Computed values

1. orthorhombic CdLiPO4 (Pna2_1): r²SCAN total magnetic moment 0.00 μB/formula unit
2. rhombohedral GaInMgTe2Se2 (R3m): r2SCAN+rVV10 total magnetic moment 0.00 μB/formula unit
3. orthorhombic Pd2Fe3Rh2Ir (Fmmm): r²SCAN (remark: another spin order may be lower) total magnetic moment 11.36 μB/formula unit
4. trigonal Fe8Ta3Mg (P3m1): r²SCAN total magnetic moment 15.35 μB/formula unit
5. monoclinic W3Ti2N5 (C2): r²SCAN total magnetic moment 0.00 μB/formula unit
6. monoclinic MnLa2Tl3S6 (C2/m): r2SCAN+rVV10 total magnetic moment 0.00 μB/formula unit
7. SrVO3 (P21/m): PBEsol+SOC total magnetic moment 1.00 μB/formula unit
8. elpasolite EuKCs2F6: r²SCAN total magnetic moment 6.0 μB/formula unit
9. hexagonal CoTiGe (P-62m): PBEsol+SOC total magnetic moment 0.34 μB/formula unit
10. cubic sodium tetracyanoborate (Fd-3m): r²SCAN total magnetic moment 0.00 μB/formula unit
11. hexagonal SnPtLu (P-62m): r²SCAN total magnetic moment 0.00 μB/formula unit
12. orthorhombic SnCs5P3 (Pnma): r²SCAN total magnetic moment 0.00 μB/formula unit
13. cubic TiCuCaH6 (F-43m): AM05 (remark: another spin order may be lower) total magnetic moment 1.06 μB/formula unit
14. spinel mercury chromite: r2SCAN+U total magnetic moment 6.00 μB/formula unit
15. La3MnSnO8 (Cmcm): r²SCAN (remark: another spin order may be lower) total magnetic moment 2.00 μB/formula unit
16. CaPt2Ge2 (P4/nmm): r²SCAN total magnetic moment 0.00 μB/formula unit